hybrid DFT (HSE06) run on NiSi3V (space group Cmmm) finished: volume of the conventional unit cell = 283.4 Å³, number of formula units Z = 4
DFT (PBE) run on W2IrB (space group Cmcm) finished: volume of the conventional unit cell (16 atoms) = 208.5 Å³
DFT (r2SCAN) run on PaSc3Ru3 (space group R3m) finished: volume of the conventional unit cell (hexagonal axes) = 400.5 Å³, number of atoms in the cell = 21
BLYP run on CuFeS2 (space group I-42d) finished: volume of the conventional unit cell = 306.2 Å³, number of formula units Z = 4
r²SCAN+D3(BJ)-ATM run on C10H8As3O6V (space group C2) finished: volume of the conventional unit cell (Z = 2) = 732.3 Å³, volume per atom = 13.08 Å³
PET-OMAD-S (machine-learned potential) run on Bi2SiZn (space group I-42d) finished: volume of the conventional unit cell = 481.7 Å³, number of atoms in the cell = 16
DFT (PBE) run on Hf4Al3 (space group P6/mmm) finished: volume of the conventional unit cell = 135.2 Å³, number of formula units Z = 1
DFT (LDA) run on NbVI6 (space group P-31m) (remark: doubtful) finished: volume of the conventional unit cell = 257.6 Å³, number of formula units Z = 1